Computed values

When amorphous Si-Li-O (cation ratio Si:Li = 90:10) is calculated with r2SCAN+rVV10 (remark: a learned potential made the glass), the minimum thermal conductivity κ_min at 300 K from the Cahill model is 1.0 W/m·K, the high-temperature minimum thermal conductivity (Cahill model) is 1.2 W/m·K, the compressional wave velocity is 5.64 km/s and the v_T is 3.50 km/s. When non-crystalline zirconium hafnium lanthanum oxynitride (Zr<sub>0.53</sub>Hf<sub>0.4</sub>La<sub>0.07</sub>O<sub>0.786</sub>N<sub>0.786</sub>) is calculated with r2SCAN+rVV10 (remark: a learned potential made the glass), the minimum thermal conductivity κ_min at 300 K from the Cahill model is 0.95 W/m·K, the high-temperature minimum thermal conductivity (Cahill model) is 1.1 W/m·K, the compressional wave velocity is 5.30 km/s and the v_T is 2.73 km/s. When amorphous In88Si6Zn6 oxide is calculated with r2SCAN+rVV10 (remark: a learned potential made the glass), the minimum thermal conductivity κ_min at 300 K from the Cahill model is 0.91 W/m·K, the high-temperature minimum thermal conductivity (Cahill model) is 1.0 W/m·K, the compressional wave velocity is 5.14 km/s and the v_T is 2.55 km/s. We ran r2SCAN+rVV10 on amorphous tin zinc silicon indium oxide (Sn0.44Zn0.3Si0.14In0.12O1.64) (remark: a learned potential made the glass) and found that its minimum thermal conductivity κ_min at 300 K from the Cahill model is 0.94 W/m·K, its high-temperature minimum thermal conductivity (Cahill model) is 1.1 W/m·K, its compressional wave velocity is 5.12 km/s and its v_T is 2.59 km/s. We ran r2SCAN+rVV10 on amorphous Zn53Sn39Ga8 oxide (remark: a learned potential made the glass) and found that its minimum thermal conductivity κ_min at 300 K from the Cahill model is 0.97 W/m·K, its high-temperature minimum thermal conductivity (Cahill model) is 1.1 W/m·K, its compressional wave velocity is 5.19 km/s and its v_T is 2.63 km/s. When amorphous Se-Ge-S-Te (22 at.% Ge, 7 at.% S and 5 at.% Te, balance Se) is calculated with r2SCAN+rVV10 (remark: a learned potential made the glass; its conductivities tend to be high), the minimum thermal conductivity κ_min at 300 K from the Cahill model is 0.25 W/m·K, the high-temperature minimum thermal conductivity (Cahill model) is 0.25 W/m·K, the compressional wave velocity is 2.16 km/s and the v_T is 1.17 km/s. We ran r2SCAN+rVV10 on amorphous Si61B39 at 2.450 g/cm³ (remark: a learned potential made the glass) and found that its minimum thermal conductivity κ_min at 300 K from the Cahill model is 1.3 W/m·K, its high-temperature minimum thermal conductivity (Cahill model) is 1.8 W/m·K, its compressional wave velocity is 8.70 km/s and its v_T is 5.07 km/s. When melt-quenched amorphous (Al2O3)0.538(MgO)0.369(HfO2)0.092 is calculated with r2SCAN+rVV10 (remark: a learned potential made the glass), the minimum thermal conductivity κ_min at 300 K from the Cahill model is 1.3 W/m·K, the high-temperature minimum thermal conductivity (Cahill model) is 1.7 W/m·K, the compressional wave velocity is 7.04 km/s and the v_T is 3.85 km/s.